Computed values

Crystal, Symmetry, Case, lab value, Theory, Remark, Result
Ba3Sr3As4P2, P-62m, -, -, r2SCAN+rVV10 shifted to the HSE06 gap, -, RI (long-wavelength limit) 2.75; high-frequency relative permittivity 7.57; refractive index at 589 nm 3.41; static electronic birefringence 0.610; birefringence (λ = 589 nm) 1.411; direct absorption onset at α = 1 μm⁻¹ 1.68 eV
Cs3HoF6, C2/m, -, -, r2SCAN, -, "m_e* (DOS) 0.49 m_e; 300 K effective density of conduction-band states N_C 8.7e+18 per cm³; spacing of the two lowest CBs 1.39 eV; hole mass 7.7 m_e; m*_DOS,h 8.5 m_e; VB effective density of states at 300 K 6.2e+20 per cm³"
Cr3Ni, Pm-3n, -, -, r2SCAN, -, ε_2 at 0.5 eV excluding the intraband (Drude) term 89; ε_2 at 0.75 eV excluding the intraband (Drude) term 54; ε_2 at 1 eV excluding the intraband (Drude) term 40; ε_2 at 1.25 eV excluding the intraband (Drude) term 32; ε_2 at 1.5 eV excluding the intraband (Drude) term 29; ε_2 at 2 eV excluding the intraband (Drude) term 29
CoCuSn8, C222, on the lattice of CuPtSn8, -, r2SCAN, -, mean nearest-neighbor separation 2.715 Å; Co-site bond length averaged over the 8 nearest neighbours 2.706 Å
TiPtS4, P-3m1, "Cl substituting for S (next to 3 Ti), 1 in 16", -, PET-OMat-S (machine-learned potential), doubtful: it includes the strain energy of another functional's geometry, ΔE_sub -0.84 eV
P-6m2 WC(11-20) on I4/mcm Ta5Ge3(101), -, -, -, r2SCAN+rVV10, -, work of separation 5.24 J m⁻²; shortest nearest-neighbour distance across the interface 1.99 Å; contact potential 0.815 eV
BaCu2In, R-3m, on the lattice of BaPt2In, -, r2SCAN, -, mean nearest-neighbor separation 2.805 Å; Cu-site bond length averaged over the 10 nearest neighbours 3.039 Å
PdPt5P, P4/mmm, -, -, r2SCAN, -, ε_2 at 0.5 eV excluding the intraband (Drude) term 104; ε_2 at 0.75 eV excluding the intraband (Drude) term 52; ε_2 at 1 eV excluding the intraband (Drude) term 36; ε_2 at 1.25 eV excluding the intraband (Drude) term 32; ε_2 at 1.5 eV excluding the intraband (Drude) term 26; ε_2 at 2 eV excluding the intraband (Drude) term 19
Laves phase CsBi2, Fd-3m, -, -, r2SCAN+rVV10, -, ΔE_f -0.40 eV atom⁻¹
CaLaMg2Ag4, R-3m, -, -, r2SCAN, -, Ca 3d partial density of states at the Fermi level per eV per Ca atom 0.56; La 5d partial density of states at the Fermi level per eV per La atom 1.48; La 4f partial density of states at the Fermi level per eV per La atom 0.10; Ag 4d partial density of states at the Fermi level per eV per Ag atom 0.037
LaMg5Ge2, Immm, -, -, r2SCAN, -, unscreened Drude plasma frequency ħω_p 3.34 eV; lowest bare plasma energy over all polarisations 2.11 eV; ħω of the lowest plasmon 12.47 eV; plasmonic figure of merit −ε′/ε″ at 633 nm 0.13; solar absorptance of an opaque sample 40 %; visible transmittance T_vis at a film thickness of 10 nm 25 %
Bi2S3, P21/m, -, "Bi2S3 (orthorhombic, Pnma): band gap = 1.3 eV", r2SCAN+rVV10, -, calculated E_g 1.48 eV
ordered Ge0.75Si0.25O2, P3221, "(20-21) surface plane, O termination above 3 O", -, r2SCAN, -, surface energy γ 1.22 J m⁻²
Ti2Ru4NiAl3, P4mm, -, -, MVS, -, calculated E_g 0.00 eV
PdAgZn4, C2/m, -, -, r2SCAN, -, bulk modulus K 117 GPa
TlSr2IO6, R3, -, -, r2SCAN shifted to the HSE06 gap, -, "refractive index for 589 nm light polarised normal to the c axis 2.00; n (E ∥ c, λ = 589 nm) 1.97"